DFT results

According to PBEsol+DMFT, AlPd3 (Pm-3m) has an electronic heat capacity coefficient γ of 6.004 mJ/(mol K²).
At the PBEsol+DMFT level, Fe2PdPtTe8 (C2/m) (+2% biaxial strain in the (001) plane, other dimensions held) shows an electronic heat capacity coefficient γ of 56.64 mJ/(mol K²).
According to r2SCAN meta-GGA, K4PtO4 (I4/m) has a cohesive energy of 3.54 eV/atom, a states at Fermi level of 0.57 per eV per atom, an unenhanced Sommerfeld coefficient of 12.15 mJ/(mol K²), a density of 4.25 g/cm³ and a formation energy with spin-orbit coupling of -1.282 eV/atom.
At the r2SCAN meta-GGA level, AlGa2O6Sc (C2/c) shows a vibrational entropy (50 K) of 5 J/(mol K), a vibrational entropy (100 K) of 29 J/(mol K), a vibrational entropy (200 K) of 94 J/(mol K), a vibrational entropy (298 K) of 156 J/(mol K), a vibrational entropy (600 K) of 300 J/(mol K) and a vibrational entropy (1000 K) of 420 J/(mol K).
At the r2SCAN meta-GGA level, Ba5Ca6 (Immm) shows an energy above hull of 84 meV/atom, a cohesive energy of 1.98 eV/atom, a states at Fermi level of 0.80 per eV per atom, an unenhanced Sommerfeld coefficient of 20.7 mJ/(mol K²) and a density of 2.55 g/cm³.
At the r2SCAN meta-GGA level, GaIr2Mn (P4/mmm) shows an energy above hull of 32 meV/atom, a cohesive energy of 5.55 eV/atom, a states at Fermi level of 0.43 per eV per atom, an unenhanced Sommerfeld coefficient of 4.04 mJ/(mol K²), a density of 15.19 g/cm³ and a formation energy with spin-orbit coupling of -0.447 eV/atom.
According to r2SCAN meta-GGA, Hf2Ir3Zr (Cmmm) has an energy above hull of 110 meV/atom, a cohesive energy of 7.56 eV/atom, a states at Fermi level of 0.64 per eV per atom, an unenhanced Sommerfeld coefficient of 9.12 mJ/(mol K²), a density of 16.15 g/cm³ and a formation energy with spin-orbit coupling of -0.928 eV/atom.
According to PBEsol+DMFT, Ag4AuNi (P4/mmm) has an electronic heat capacity coefficient γ of 9.930 mJ/(mol K²).
At the r2SCAN meta-GGA level, AgAu2 (I4/mmm) shows an energy above hull of 10 meV/atom, a cohesive energy of 3.29 eV/atom, a states at Fermi level of 0.26 per eV per atom, an unenhanced Sommerfeld coefficient of 1.83 mJ/(mol K²), a density of 15.95 g/cm³ and a formation energy with spin-orbit coupling of -0.053 eV/atom.
According to r2SCAN meta-GGA, Tb3Cu4Si4 (Immm) has an energy above hull of 13 meV/atom, a states at Fermi level of 0.20 per eV per atom, an unenhanced Sommerfeld coefficient of 5.2 mJ/(mol K²) and a density of 7.58 g/cm³.
According to r2SCAN meta-GGA, Hf2Ni2Sb (P4/mbm) has an energy above hull of 21 meV/atom, a cohesive energy of 5.48 eV/atom, a states at Fermi level of 0.32 per eV per atom, an unenhanced Sommerfeld coefficient of 3.80 mJ/(mol K²), a density of 11.82 g/cm³ and a formation energy with spin-orbit coupling of -0.568 eV/atom.
At the PBEsol+DMFT level, a (100) slab of Mo4Nb3W4 (about 14 Å thick (on the ordered crystal's own axes), with Ta for the outermost W) shows an electronic heat capacity coefficient γ of 23.02 mJ/(mol K²).